DFT results

Q: What does r²SCAN give for AuCsPb₄ (I4/mcm, #140)?
A: The unit cell volume is 931.2 Å³ and the number of atoms in the cell is 24.

Task: estimate the r²SCAN+rVV10 result for Ga₂LaRh₂ (P4/nmm, #129).
Answer: unit cell volume (10 atoms) 186.1 Å³